First-principles data

r2SCAN+rVV10 shifted to the HSE06 gap run on C6H14Cl2MnN2O4 (P21, no. 4) finished: refractive index in the long-wavelength limit = 1.60, clamped-ion dielectric permittivity ε(∞) = 2.55, refractive index at 589 nm = 1.61, birefringence Δn at long wavelengths = 0.034, refractive-index anisotropy at 589 nm = 0.037, νd = 57
r2SCAN+rVV10 run on Ca2IrB (R3m, no. 160) finished: electron occupation of the 5d subshell per iridium atom = 8.1, occupied Ir 5d band centre relative to EF = -3.53 eV, electron occupation of the 2p subshell per boron atom = 2.7, occupied B 2p band centre relative to EF = -4.09 eV
HSE12 run on Hf2InP (P63/mmc, no. 194) finished: DOS near EF (about ±0.2 eV) = 0.192 states/eV per atom
EAM (force field) run on TiPdNiAl (F-43m, no. 216) finished: V/N = 15.4 A^3/atom
r2SCAN+rVV10 run on TaRu(101)/CdZnTe2(112) [zincblende (110)] junction finished: shortest interatomic distance across the interface = 2.48 Å, interfacial dipole = 0.807 eV
r²SCAN run on Zn2Ge3O8 (C2/m, no. 12) finished: second-order elastic constant C11 = 246 GPa, second-order elastic constant C12 = 74.2 GPa, second-order elastic constant C13 = 114 GPa, second-order elastic constant C22 = 381 GPa, second-order elastic constant C23 = 125 GPa, second-order elastic constant C33 = 329 GPa
r2SCAN+D3(BJ)-ATM run on NaAlSe2 (I4/mcm, no. 140) finished: theoretical min. direct gap = 3.383 eV
GGA-PBEsol run on Zr4CO3 (Pm-3m, no. 221) finished: theoretical band gap = 0.00 eV
r²SCAN run on Na4Sr2SiP4 (Cc, no. 9) finished: average Bader charge of Na = 0.82 e, average Bader charge of Sr = 1.40 e, average Bader charge of Si = 1.70 e, average Bader charge of P = -1.95 e
r2SCAN with HSE06 band edges run on BeP2 (C2/c), S on P's site, site 8f at 0.17 0.06 0.92, in the growth that favours it most finished: formation energy E_f of the defect with charge +1 for a Fermi level at the top of the valence band = 1.02 eV, formation energy E_f of the defect with charge 0 for a Fermi level at the top of the valence band = 1.97 eV, formation energy E_f of the defect with charge -1 for a Fermi level at the top of the valence band = 3.65 eV
r²SCAN run on CaAgZn2F8 (I-4m2, no. 119) finished: average Bader charge of Ag = 1.34 e, average Bader charge of Ca = 1.70 e, average Bader charge of Zn = 1.48 e, average Bader charge of F = -0.75 e
LDA (VWN) run on Cu3Al (P63/mmc, no. 194) finished: DOS near EF (about ±0.2 eV) = 0.317 states/eV per atom
r2SCAN+U run on jacobsite (manganese ferrite) finished: net spin moment = 0.71 μ_B/atom [experiment: saturation moment per atom = 0.714 μB (spinel, 0 K)]
r2SCAN shifted to the HSE06 gap run on Sr5ZrTi4O15 (Cmmm) finished: direct absorption onset at α = 1 μm⁻¹ = 3.90 eV, theoretical absorption onset relative to the band gap = 0.41 eV, direct absorption onset at α = 10 μm⁻¹ = 4.20 eV, direct absorption coefficient at 589 nm = 0.00 per μm, ideal solar conversion efficiency of a 0.5 micron thick PV cell without phonon-assisted absorption = 0.1 %
HSE06+D3(BJ) run on Sn2PtS3Se3 (P3m1, no. 156), Sb(Sn) (site 2 of 2), 1 out of 8 finished: theoretical energy gap between occupied and unoccupied states = 0.000 eV
r²SCAN run on Bi2S2Te (I4/mmm, no. 139) finished: DOS near EF (about ±0.2 eV) = 0.360 states/eV per atom